DFT results

1. In₂PbCl₂Br₂ (space group C2/m), -2.4% biaxial strain in the (001) plane: LDA electron effective mass 0.54 m_e
2. InPO₄·H₂O (space group P-1), holes: HSE06 with spin–orbit coupling (remark: The holes are so heavy that they may hop rather than move in bands, which the calculation assumes) Seebeck coefficient at 900 K (doping 1e+18 per cm³) 834 μV/K, Seebeck coefficient at 900 K (doping 1e+19 per cm³) 636 μV/K, Seebeck coefficient at 900 K (doping 1e+20 per cm³) 438 μV/K, Seebeck coefficient at 900 K (doping 1e+21 per cm³) 240 μV/K
3. Mg2Co3MnS8 (space group R-3m): r2SCAN states at the Fermi level 0.22 per eV per atom
4. β-Po: r²SCAN+rVV10 resistivity times mean free path along worst axis 7.20 ×10⁻¹⁶ Ω m²